When CaMgTi2O6 (space group R3) is calculated with r²SCAN, the strongest infrared line is 294 cm-1, the strongest infrared line's intensity is 2500 km/mol, the total infrared intensity is 11379 km/mol and the highest polar longitudinal frequency is 786 cm-1.
When Bi2AuF12 (space group P-1) is calculated with r2SCAN+rVV10, the elastic constant (C45) is 0.3 GPa, the elastic constant (C46) is -3.1 GPa and the elastic constant (C56) is -1.3 GPa.
We ran r²SCAN on tetragonal intermetallic CoIrGa₂ (space group P4/mmm, No. 123) and found that its log moment slope with log volume is 2.37 and its hydrostatic bulk modulus is 210 GPa.
When triclinic C₁₂H₁₃ClN₂O₄ (space group P-1, No. 2) is calculated with r2SCAN+rVV10, the field gradient Vzz (Cl) is 2.05 ×10²¹ V/m², the field gradient's asymmetry (Cl) is 0.63, the quadrupole coupling size (Cl) is 4.06 MHz and the highest NQR line (Cl) is 2.16 MHz.
We ran r²SCAN on monoclinic AuGeP (space group C2, No. 5) and found that its electron Frohlich coupling is 0.069, its electron polaron binding is 1.2 meV, its electron polaron mass is 0.24 m_e and its mean longitudinal polar phonon is 18 meV.
When orthorhombic Ge₂N₄Sn (space group Imma, No. 74) (+0.5% biaxial strain in the (010) plane) is calculated with GGA-PBEsol, the lowest optical phonon at the zone centre (negative if imaginary) is 102.1 cm⁻¹, the mean lattice thermal conductivity at 300 K is 24.55 W/(m K) and the mean lattice thermal conductivity at 300 K with a single isotope of each element is 25.59 W/(m K).
We ran r²SCAN on tetragonal titanium platinum aluminum antimonide (Ti₂Pt₂AlSb) (space group I-42d, No. 122) and found that its lowest optical phonon at the zone centre (negative if imaginary) is 97.27 cm⁻¹, its mean lattice thermal conductivity at 300 K is 15.09 W/(m K), its lattice thermal conductivity across the c axis at 300 K is 15.42 W/(m K), its lattice thermal conductivity along the c axis at 300 K is 14.41 W/(m K) and its mean lattice thermal conductivity at 300 K with a single isotope of each element is 15.24 W/(m K).
We ran r2SCAN+rVV10 on monoclinic bismuth scandium selenide (Bi₃ScSe₆) (space group P2₁/m, No. 11) and found that its bulk modulus is 40 GPa.
We ran HSE on monoclinic lanthanum copper oxide (LaCuO₃) (space group P2₁/c, No. 14) and found that its calculated least direct gap is 2.70 eV and its calculated band gap with spin-orbit coupling is 2.67 eV.
We ran r²SCAN on tetragonal intermetallic YIn₂ (space group I4₁/amd, No. 141) and found that its elastic constant (C11) is 94.2 GPa, its elastic constant (C12) is 47.0 GPa, its elastic constant (C13) is 41.3 GPa, its elastic constant (C33) is 91.4 GPa, its elastic constant (C44) is 38.8 GPa and its elastic constant (C66) is 48.8 GPa.
We ran r2SCAN+rVV10 on cubic Ir₃Ge₇(100) covered by tetragonal CoGa₃(001) and found that its work of separation is 2.50 J/m², its shortest distance across is 2.31 Å and its contact potential is 0.0717 eV.
When CoNi2Rh (space group I-4m2) is calculated with r²SCAN, the energy of formation is -0.01 eV per atom.
We ran r2SCAN+rVV10 on the (001) face of monoclinic KDy(C₂O₄)(SO₄)·H₂O (space group P2₁/c, No. 14) (top layer O, then 2 H (out of DyH₂), O, S, 2 O, O, Dy (out of DyH₂) and O) and found that its surface energy is 0.76 J/m².
When tetragonal intermetallic RhZn₂In (space group I-4m2, No. 119) is calculated with MACE-MPA-0 (machine-learned potential) (remark: without LO-TO splitting), the top optical phonon is 177 cm⁻¹.
When orthorhombic iron palladium telluride (FePd₂Te₂) (space group Ibam, No. 72) is calculated with r²SCAN, the electrons per atom (filled shells, Te 5p) is 4.2 and the band centre from the Fermi level (filled shells, Te 5p) is -3.62 eV.
We ran r²SCAN on tetragonal intermetallic HfZrPt₄Zn₂ (space group P4/mmm, No. 123) and found that its quadrupole coupling size (Zr) is 8.00 MHz and its highest NQR line (Zr) is 2.40 MHz.
We ran r²SCAN on hexagonal scandium tin germanide (Sc₆Sn₂Ge) (space group P-62m, No. 189) and found that its resistivity times mean free path along worst axis is 115 ×10⁻¹⁶ Ω m² and its spin polarisation of current is 84 %.
When Ti5N3H2 (space group R-3m) is calculated with r²SCAN, the interband ε2 (3 eV) is 9.8 and the interband ε2 (5 eV) is 4.8.
We ran r2SCAN+rVV10 on rhombohedral AsSc₂Te (space group R-3m, No. 166) and found that its volume is 22.7 Å³ per atom.
When triclinic C₁₈H₂₈CoN₆O₁₂ (space group P-1, No. 2) is calculated with r2SCAN+rVV10, the hole mass (along [1−10]) is 24 m_e.
We ran r2SCAN+D3 on AlCTa₂ MAX phase (space group P6₃/mmc, No. 194) and found that its bulk modulus is 214 GPa. As measured, it has a bulk modulus of 251 GPa (MAX phase).
When Cs3K(TeO3)2 (space group P-3m1) is calculated with r2SCAN+rVV10, the calculated least direct gap is 3.85 eV and the calculated band gap with spin-orbit coupling is 3.76 eV.
When Cu diffusing interstitially in hexagonal gallium nitride (GaN) (space group P6₃mc, No. 186) (wurtzite, singly positive) is calculated with r²SCAN, the migration barrier (within the (0 0 1) plane) is 0.69 eV and the upper bound on the migration barrier (in all three dimensions) is 1.05 eV.
When Ta2Nb2Pt (space group Cm) is calculated with HSE12s, the volume is 17.3 Å³ per atom.
When LiHfCoGe (space group F-43m) is calculated with WC, the bulk modulus is 148 GPa.
We ran r2SCAN+rVV10 on triclinic rubidium mercury indium iodide (Rb₂HgIn₂I₆) (space group P-1, No. 2) and found that its nearest neighbours (Hg–In) is 2.70 Å, its nearest neighbours (In–I) is 2.80 Å and its nearest neighbours (Rb–I) is 3.67 Å.
When MnZnCl2 (space group C2/m) is calculated with HSE (remark: doubtful: it relaxed to a cell whose proportions differ from the given one's by over 8%), the largest spin moment on one atom is 4.614 μB.
When cubic barium iron uranium oxide (Ba₂FeUO₆) (space group Fm-3m, No. 225) is calculated with r2SCAN+U, the rms displacement along one axis at 298 K (Ba) is 0.084 Å, the rms displacement along one axis at 298 K (Fe) is 0.062 Å, the rms displacement along one axis at 298 K (U) is 0.053 Å and the rms displacement along one axis at 298 K (O) is 0.098 Å.
We ran r2SCAN+rVV10 with HSE06 band edges on Bi on S's site in 2H-MoS2 (space group P63/mmc) (in the growth that favours it most) and found that its formation energy with Fermi level in mid gap is 0.85 eV.
When monoclinic intermetallic Ca₂Ir₂Zn₃Al (space group Cm, No. 8) is calculated with r²SCAN, the reflectance (450 nm) is 58 %, the reflectance (550 nm) is 60 %, the reflectance (633 nm) is 58 % and the reflectance (650 nm) is 58 %.
We ran r²SCAN on monoclinic rubidium silver bismuth oxide (RbAgBi₂O₄) (space group C2/m, No. 12) and found that its shear modulus is 15 GPa and its Young's modulus is 38 GPa.
We ran r2SCAN with HSE06 band edges on F on O's site in Bi25GaO39 (space group P1) (site 1a at 0.97 0.59 0.1, in the growth that favours it most) and found that its formation energy with Fermi level at valence band top (charge +1) is -1.93 eV and its formation energy with Fermi level at valence band top (charge -1) is 4.10 eV.